First-principles data

With r²SCAN, we obtain for Co1 Fe1 Zr1 in Imma, orthorhombic a zirconium 4d occupation number per atom of 3.2, a mean energy of the filled zirconium 4d states measured from the Fermi level of -2.48 eV, an iron 3d occupation number per atom of 6.7, a mean energy of the filled iron 3d states measured from the Fermi level of -2.82 eV, a cobalt 3d occupation number per atom of 7.8 and a mean energy of the filled cobalt 3d states measured from the Fermi level of -2.35 eV.